[PBEsol] cubic Pb2AlNbO6 [Fm-3m], fixed Ba2AlNbO6 cell: C44 = 100.3 GPa, VRH Poisson's ratio = 0.273, longitudinal wave speed cL in a polycrystal = 5.582 km/s, speed of sound (shear waves, polycrystal) = 3.122 km/s, θD from the mean sound velocity = 446.0 K
[r2SCAN] rhombohedral Y2RuZn3 [R-3m]: energy width ΔE of the hyperbolic window = 0.00 eV, interband ε2 averaged over 800–2500 nm = 35
[GLLB-SC] trigonal BaMg2SbBi [P3m1]: calculated smallest direct gap = 1.947 eV
[r2SCAN] trigonal AgZnAlF6 [P-31c], at a temperature of 300 K: κ_lat = 1.7 W/m·K, isotopically pure lattice thermal conductivity = 1.7 W/m·K, κ_lat (grain size 100 nm) = 1.5 W/m·K, thermal diffusivity α (lattice only) = 0.64 mm²/s, constant-volume heat capacity = 2.61 MJ/(m³ K), mode-heat-capacity-weighted average anharmonic linewidth as a percentage of frequency = 4.2
[r²SCAN+rVV10] trigonal Sb2Te3 [P-3m1], at a temperature of 300 K: grain-interior phonon thermal conductivity parallel to a at 100 nm grain size = 1.6 W/m·K, lattice thermal conductivity along the b axis within a single 100 nm grain = 1.6 W/m·K, c-axis lattice thermal conductivity of a single 100 nm grain = 0.35 W/m·K
[r²SCAN+rVV10] C32H30S2 [P-1]: nearest-neighbour C–H distance = 1.08 Å, C–C nearest-neighbor distance = 1.36 Å, nearest-neighbour C–S distance = 1.76 Å
[r2SCAN] hexagonal Sc6CoAs2 [P-62m]: heat of formation = -0.80 eV per atom
[r2SCAN] rhombohedral Sc3Co7Zn2 [R-3m]: heat of formation = -0.22 eV per atom
[PBEsol] orthorhombic Ta3W3Ti2 [Immm]: DOS within ~0.2 eV of EF = 1.081 states/eV per atom, Voigt–Reuss–Hill shear modulus = 69.76 GPa, VRH Young's modulus = 188.6 GPa, VRH Poisson's ratio = 0.352, longitudinal wave speed cL in a polycrystal = 4.514 km/s, speed of sound (shear waves, polycrystal) = 2.157 km/s
[phonons at Γ and the response to a field (r²SCAN+rVV10)] rhombohedral Ge3SiTe6 [R3], temperature: 600, bands: hse06, carriers: electrons, doping: 19: relative permittivity εr (static, AMSET input) = 11.1, effective POP energy = 23 meV
[r²SCAN+rVV10] AgCuCdSiTe4 [I-4], at 300 K: 50% quantile of the κL-weighted phonon frequency distribution for a 100 nm grain size = 32 cm-1, 90% quantile of the κL-weighted phonon frequency distribution for a 100 nm grain size = 93 cm-1
[r2SCAN] Ru2Rh3Pt4 [C2/m]: heat of formation = -0.03 eV per atom
[r2SCAN] Sc2ZrSn [P4/mmm]: magnetic moment per atom = 0.58 Bohr magnetons per atom
[r2SCAN] hexagonal CaIr2In9 [P6/mmm], Mössbauer signal from 193Ir nuclei: Ir IS vs. Ir metal = -0.51 mm/s
[r²SCAN+rVV10] cubic PbS(100) covered by tetragonal Zr2Ni(101): shortest interfacial contact distance = 2.26 Å, dipole potential step across the interface = -0.55 eV
[r²SCAN with HSE06 band edges] K2Ca6Si4O15 [P2/c], F on O's site, site 4g at 0.29 0.49 0.99: emission FWHM at 300 K for hole capture in charge state -1 = 0.82 eV
[r2SCAN] triclinic KYHP3O10 [P-1]: valence-band separation Ev1 − Ev2 = 0.11 eV
[r²SCAN+rVV10] Rb2ThI2Cl4 [I4/mmm]: heat of formation = -2.16 eV per atom
[r2SCAN] monoclinic Ca3Ce2ZrN6 [C2/m]: electron occupation of the 5d subshell per cerium atom = 1.8, Ce 5d-band center vs. VBM (occupied states) = -2.01 eV, electron occupation of the 4f subshell per cerium atom = 0.9, Ce 4f-band center vs. VBM (occupied states) = -0.76 eV, electron occupation of the 4d subshell per zirconium atom = 2.2, Zr 4d-band center vs. VBM (occupied states) = -2.01 eV
[PBE0] monoclinic C2H6Se6 [P21/c]: calculated smallest direct gap = 1.708 eV
[r²SCAN+rVV10] tetragonal Cs3Ca2I2Br5 [I4/mmm]: density-of-states mass of conduction electrons = 1.2 m_0, CB effective density of states at 300 K = 3.3e+19 cm⁻³, energy offset of the second conduction band from the first = 0.05 eV, effective hole mass = 4.1 m_0, hole density-of-states effective mass = 8.7 m_0, hole effective density of states (Nv) at 300 K = 6.5e+20 cm⁻³
[r²SCAN+U] tetragonal FeSc(AsO4)2 [I-4m2]: energy above the ground-state hull = 54 meV/atom, density = 4.69 g cm⁻³
[r²SCAN with HSE06 band edges] tetragonal InAlP2 [P-4m2]: p-type pinning energy E_pin(p) − E_VBM = -0.17 eV, depth of the n-type pinning level below EC = -0.26 eV
[r²SCAN+rVV10] orthorhombic Ba2PdF6(100) covered by cubic La(100) (remark: this method failed a lab check: work of separation): work of interfacial separation = 5.92 J m-2
[r2SCAN] Li2MgMo6CN8 [R3m]: r2SCAN logarithmically averaged phonon energy ħω_log = 36.6 meV, twice the first moment of the Eliashberg function α²F(ω) in r2SCAN = 683 meV²
[r2SCAN] amorphous Mo56Ni32Nb12 (remark: a learned potential made the glass): density = 9.58 g cm⁻³
[r2SCAN] orthorhombic Hf2ZrPd4Si4 [Immm]: mean atomic volume = 15.9 Å³ per atom
[r²SCAN+rVV10] orthorhombic SnS [Amm2]: nearest-neighbour Sn–S distance = 2.59 Å
[HSE06+D3(BJ)] monoclinic ZrTiSe4 [P2/m], under uniaxial strain of -2% in the [010] direction: frequency of the lowest Γ-point optical mode (negative values denote imaginary frequencies) = -76.85 cm-1
[r2SCAN] cubic Nb6IrPt [Pm-3]: R(450 nm) = 67 %, R(550 nm) = 66 %, R(633 nm) = 67 %, R(650 nm) = 67 %
[r²SCAN+rVV10] (111)-oriented monoclinic Cs2(O2)Br surface [C2/m]: surface energy = 0.25 J m-2
[r²SCAN+rVV10] (130)-oriented tetragonal BaPb4Se5 surface [I4/m]: surface energy = 0.34 J m-2